{"formula": "Na2Tl2IrO6", "sg": "C2/m", "xc": "DFT (r2SCAN)", "average Bader volume of Na [Å3]": 8.7, "average Bader volume of Tl [Å3]": 18.1, "average Bader volume of Ir [Å3]": 11.8, "average Bader volume of O [Å3]": 14.9}
{"formula": "CaBiTiO5", "sg": "P21/c, No. 14", "xc": "DFT (r2SCAN)", "N_3d(E_F) of Ca in states/(eV·Ca atom)": 0.016, "N_6s(E_F) of Bi in states/(eV·Bi atom)": 0.27, "N_6p(E_F) of Bi in states/(eV·Bi atom)": 0.022, "N_3d(E_F) of Ti in states/(eV·Ti atom)": 0.12, "N_2p(E_F) of O in states/(eV·O atom)": 0.15}
{"formula": "La21Fe8Sn7C12", "sg": "Fm-3m, No. 225", "xc": "DFT (r2SCAN)", "modulus of rigidity [GPa]": 40.6, "Young's modulus of elasticity [GPa]": 100, "Poisson's ratio ν": 0.23, "density ρ [g/cm³]": 6.35, "bulk modulus B [GPa]": 62.9, "A^U": 0.07}
{"formula": "Ba5Ta2O10", "sg": "Cmc21, No. 36", "xc": "DFT (r2SCAN)", "largest electronic linear electro-optic coefficient r^el [pm/V]": 0.44}